With r2SCAN, we obtain for the 193Ir Mössbauer spectrum of CoRuIr (space group Imm2) an isomer shift (IS) at the Ir site relative to Ir metal of 1.06 mm/s.

Calculations on the (0001) facet of Ag$_3$VSe$_3$S (space group R3m) (terminated by V over 3 Se, from the bulk band edges) with r2SCAN+rVV10 yield a surface ionization energy of 4.9 eV.